r²SCAN run on NbTaAs2P2 in P1 finished: cell volume V (6 atoms) = 102.4 Å³
r²SCAN run on Ni4Hf3As4 in Pm finished: unit cell volume = 173.7 Å³, number of atoms in the cell = 11
r2SCAN+rVV10 run on Na2Mg(SO3)2·2H2O in P-1 finished: volume of the conventional unit cell (Z = 1) = 188.4 Å³, volume per atom = 11.08 Å³
GGA-PBEsol run on SnHfS2Se2 in C2 finished: volume of the conventional unit cell (Z = 2) = 349.2 Å³
GGA-PBEsol run on Ga8B4AsPSb10 in Cm finished: conventional cell volume (Z = 2) = 1131 Å³
r²SCAN run on Hg2AgPO4 in Pbam finished: volume of the conventional unit cell (Z = 4) = 500.2 Å³
r²SCAN run on Rb3Cu2MgF9 in Cmcm finished: unit cell volume = 825.6 Å³, number of formula units Z = 4, volume per atom = 13.76 Å³
CHGNet 0.3.0 (machine-learned potential) run on Al3As2PO12 in C2 finished: cell volume V (Z = 2) = 530.4 Å³, volume per atom = 14.73 Å³
r²SCAN run on SrNiTeO6 in P312 finished: unit cell volume = 118.7 Å³, number of atoms in the cell = 9
HSE06+D3 run on GeSe in R3m finished: cell volume (hexagonal axes) = 143.2 Å³, number of atoms in the cell = 6
r2SCAN+D3(BJ) run on InCuRhZr in F-43m finished: unit cell volume (Z = 4) = 264.0 Å³
GGA-PBEsol run on OsNbLi2S6 in R-3 finished: conventional cell volume (hexagonal axes) = 512.4 Å³, number of atoms in the cell = 30
DFT-LDA run on PtPdSTe in Pmm2 finished: volume of the conventional unit cell (4 atoms) = 86.56 Å³
optB88-vdW+U run on BaFeCoP2 in I-4m2 finished: unit cell volume (10 atoms) = 178.1 Å³
GGA-PBEsol run on TaRu2Co in P4/mmm finished: conventional cell volume = 53.80 Å³, number of formula units Z = 1, volume per atom = 13.45 Å³
GGA-PBE run on Ni2GaAs in Pmc21 finished: volume of the conventional unit cell (Z = 2) = 110.7 Å³, volume per atom = 13.84 Å³
PET-MAD-S 1.6 (machine-learned potential) run on IrTi2Si2 in Immm finished: cell volume = 147.6 Å³, number of formula units Z = 2, volume per atom = 14.76 Å³
r²SCAN run on Rh2Ru2Lu5La in Cm finished: cell volume V (Z = 2) = 455.2 Å³
r²SCAN run on Mo4NbSi in Amm2 finished: unit cell volume = 184.9 Å³, number of atoms in the cell = 12, volume per atom = 15.41 Å³
HSE run on PtNiSr6 in P312 finished: volume of the unit cell (Z = 1) = 337.8 Å³
r²SCAN run on MnGa2Se4 in I-42m finished: unit-cell volume = 349.3 Å³, number of atoms in the cell = 14
r²SCAN run on OsLa2Ca7 in P21/m finished: conventional cell volume (Z = 2) = 818.6 Å³
r²SCAN run on AlAu2La in R-3m finished: unit-cell volume (hexagonal axes, Z = 3) = 272.7 Å³, volume per atom = 22.72 Å³
vdW-DF2 run on ZrZn6O8 in Fm-3m finished: unit cell volume = 716.5 Å³, number of formula units Z = 4
r²SCAN run on AuNaF4 in P4/mcc finished: cell volume (12 atoms) = 172.7 Å³, volume per atom = 14.39 Å³
r2SCAN+D4 run on Cs5F4Cl in C2/m finished: unit-cell volume (Z = 2) = 593.9 Å³
GGA-PBEsol run on BiMgTlBr6 in P312 finished: cell volume (9 atoms) = 310.6 Å³
r²SCAN run on AlO(OH) in P21/m finished: volume of the conventional unit cell = 62.64 Å³, number of atoms in the cell = 8
r²SCAN run on ZrTa4C5 in R-3m finished: conventional cell volume (hexagonal axes, 30 atoms) = 343.5 Å³, volume per atom = 11.45 Å³
HSE run on SnZn2CuCa in Fmm2 finished: cell volume (Z = 4) = 411.9 Å³
GGA-PBEsol run on In2MnZr6 in P-62m finished: volume of the conventional unit cell (Z = 1) = 186.7 Å³
PET-MAD-S 1.6 (machine-learned potential) run on Sn2Hf in Cmcm finished: cell volume V (12 atoms) = 271.8 Å³, volume per atom = 22.65 Å³